crystal & symmetry & method & remark & total magnetic moment per formula unit [μB] \\
\hline
La3MnBi5 & P63/mcm & PBE & - & 3.46 \\
triclinic CoLi6B4O10 & P-1 & r2SCAN & another spin order may be lower & 3.00 \\
hexagonal HfLaSbO6 & P6322 & r2SCAN & - & 0.00 \\
rhombohedral CuSiO3 (copper(II) metasilicate) & R3c & LDA+U & another spin order may be lower & 1.0 \\
tetragonal Pt2NiCo & P4/mmm & r2SCAN & - & 3.88 \\
Fe3Ge & Pm-3m & LDA & - & 6.73 \\
Na3Cr6O13 & C2/m & r2SCAN & another spin order may be lower & 13.00 \\
Rh16(BSO2)(BO3)15 & P1 & B3LYP & - & 0.00 \\
hexagonal MnNb3Se6 & P6322 & PBEsol & - & 4.16 \\
orthorhombic WThSi2 & Pnma & LDA & - & 0.00 \\
rhombohedral Zn(OH)2 (zinc(II) hydroxide) & R-3m & r²SCAN+rVV10 & - & 0.00 \\
LiAg2PO4 & I-4 & r2SCAN & - & 0.00 \\
triclinic V2Si4O11 & P-1 & r²SCAN+U & the magnetic order is undecided & 0.00 \\
rhombohedral PdY2Se & R-3m & r²SCAN+rVV10 & - & 0.00 \\
tetragonal Co2YSiSb & I4mm & rev-vdW-DF2 & another spin order may be lower & 0.90 \\
trigonal AlMoFe & P-3m1 & WC & not the ground state & 1.71 \\